At the r2SCAN with HSE06 band edges level, a film of In on AlGaAs2 (110) (remark: this method failed a lab check: a barrier's change between two contacts on one III–V crystal; this method failed a lab check: a barrier's change between two nitrides or other such compounds on Si or Ge) shows an n-type Schottky barrier height of 1.14 eV and a p-type Schottky barrier height of 0.604 eV. According to PBEsol, LuZr4 (I4/m) (on the lattice of ScZr4) has a density of electronic states g(E) within roughly 0.2 eV on either side of the Fermi level of 1.390 states/eV per atom, a ħω_p (directional average) of 5.001 eV, an ab-plane unscreened plasma frequency of 5.001 eV, a (ρλ)_avg over directions of 8.130 10⁻¹⁶ Ω m² and an ab-plane ρ × λ of 8.262 10⁻¹⁶ Ω m². According to GW (G₀W₀@r2SCAN), FeZrF6 (Immm) has a theoretical E_g of 4.87 eV. According to r2SCAN, ordered Mg0.5Hg0.5S (P3m1) has a n (E ⊥ c) of 2.424 and a refractive index for polarisation parallel to the c-axis of 2.332. According to HSE06, TiTaIn2 (P4/mmm) has a theoretical E_g of 0.00 eV. According to r2SCAN+rVV10, against HSE06's band edges, a H interstitial defect (H_i) in Cu3Hg2Be2Ga3Te10 (C2) has an E_C − E_D of 0.84 eV, an acceptor energy level E_A measured from the top of the valence band of 0.52 eV, an energy separation between the deepest defect level and the nearest band edge of 0.52 eV and an E_f(H_i⁺, E_F = E_VBM) of 1.37 eV. According to HSE06+D3(BJ), a neutral Hf vacancy defect (Vac_Hf) (next to 6 S) in Hf2NbS3Te3 (P3m1) (36-atom cell) has a density of electronic states g(E) within roughly 0.4 eV on either side of the Fermi level of 0.484 states/eV per atom. According to r2SCAN+D3(BJ), GeSiC (Ima2) (at 4.5 GPa) has a theoretical E_g of 0.00 eV. According to r2SCAN+rVV10, Rb2B2S7 (C2/c) has a V/N of 23.9 Å³/atom. According to r2SCAN, Nb2PdCu (P4/mmm) has a magnitude of e²qQ/h at the Pd site of 69.0 MHz, a maximum palladium nuclear quadrupole resonance (NQR) frequency of 20.7 MHz, an electric field gradient (EFG) V_zz at copper nuclei of -0.64 ×10²¹ V/m², a Cu quadrupolar asymmetry parameter η_Q of 0.00, a magnitude of e²qQ/h at the Cu site of 3.43 MHz and a maximum copper nuclear quadrupole resonance (NQR) frequency of 1.72 MHz. At the r2SCAN level, Fe3O4 (Imma) shows a magnetic moment of 0.57 μB per atom. As measured, Fe3O4 (magnetite, Fd-3m) has a saturation moment per atom of 0.581 μB. At the r2SCANh level, wurtzite BeO (P63mc) (remark: the highest polar mode's) shows a TO phonon wavenumber at the Brillouin zone centre of 745 cm^-1. Measurements on it find a zone-centre TO phonon of 725 cm⁻¹ (wurtzite, single crystal, E1). At the r2SCAN+rVV10 level, the cubic LuNiSb (110)/cubic LaAlO3 (110) interface shows an interfacial work of separation of 1.24 J/m2, a shortest film–substrate distance of 2.00 angstrom and an interface dipole potential of 0.53 eV. At the r2SCAN with spin–orbit coupling level, Rb3SeF (Pm-3m) shows a spin-orbit split-off energy of 0.32 eV, a spin-splitting energy ΔE (VB) of 0.00 meV, a spin-splitting parameter α of the valence band of 0.00 eV Å, a conduction-band spin splitting of 0.00 meV and a conduction band spin splitting parameter α_c of 0.00 eV Å. At the r2SCAN+rVV10 level, Sr2CuAu3Sb4 (P-4m2) shows a 3d-projected electron count per Cu site in the occupied bands of 9.8, a mean energy of the filled copper 3d states measured from the Fermi level of -2.94 eV, a 5d-projected electron count per Au site in the occupied bands of 9.7, a mean energy of the filled gold 5d states measured from the Fermi level of -5.25 eV, a 5s-projected electron count per Sb site in the occupied bands of 1.8 and a mean energy of the filled antimony 5s states measured from the Fermi level of -9.73 eV. At the r2SCAN+rVV10 level, the hexagonal Tc (10-10)/rhombohedral KNdS2 (10-14) interface shows a shortest film–substrate distance of 2.38 angstrom and an interface dipole potential of 1.74 eV. At the r2SCAN level, RaTa2O6 (Pbam) shows an electric field gradient (EFG) V_zz at radium nuclei of 28.5 ×10²¹ V/m², a Ra quadrupolar asymmetry parameter η_Q of 0.14, an electric field gradient (EFG) V_zz at tantalum nuclei of 16.9 ×10²¹ V/m², a Ta quadrupolar asymmetry parameter η_Q of 0.49, a magnitude of e²qQ/h at the Ta site of 1297 MHz and a maximum tantalum nuclear quadrupole resonance (NQR) frequency of 271 MHz. At the r2SCAN level, Zr6RuO (P-1) shows a bulk modulus B_0 of 129 GPa. According to rev-vdW-DF2, 3R-MoSe2 (R3m) has an E_f of -0.68 eV atom⁻¹. When MoSe2 (P63/mmc) is measured, the formation enthalpy is -234.4 kJ/mol (298 K, fluorine combustion calorimetry). At the evGW0 from r2SCAN level, Na3In2(PO4)3 (C2/c) shows an evGW0 direct band gap of 7.16 eV. According to r2SCAN with HSE06 band edges, a W vacancy defect (Vac_W) in Bi2W2O9 (Pbcn) has a zero-phonon energy for hole capture at a centre of charge -6 of 1.80 eV, a lattice relaxation energy for hole capture by the -6 charge state of 0.86 eV, a classical hole capture barrier from the configuration coordinate diagram (initial charge -6) of 0.26 eV and a PL peak position for radiative hole capture by the -6 charge state of 0.94 eV. At the r2SCAN+rVV10 level, Li3CeTh2Te6 (C2/m) shows an average Bader volume of Li of 4.2 Å³, an average Bader volume of Ce of 23.1 Å³, an average Bader volume of Th of 25.0 Å³ and an average Bader volume of Te of 44.9 Å³. At the r2SCAN with HSE06 band edges level, S vacancy in Li4P2S6 (P-3m1) (site 6i at 0.44 0.56 0.75) (remark: further charges may be stable) shows a ZPL of the conduction-band-to-defect transition (initial charge state +1) of 3.11 eV, a relaxation energy for electron capture in charge state +1 of 0.94 eV, an average vibrational quantum for electron capture by a centre of charge +1 of 46 meV, a lower-bound Huang-Rhys factor for capture of an electron by the defect with charge +1 of 20.4, a classical barrier for nonradiative electron capture in the +1 charge state of 1.26 eV and a PL peak position for radiative electron capture by the +1 charge state of 2.17 eV. At the PBEsol+DMFT level, TiMoSiC3 (P3m1) shows a highest long-lived on-site d-electron moment in the paramagnetic (PM) phase of 0.095 μB and a max. d-shell μ_inst of 1.740 μB.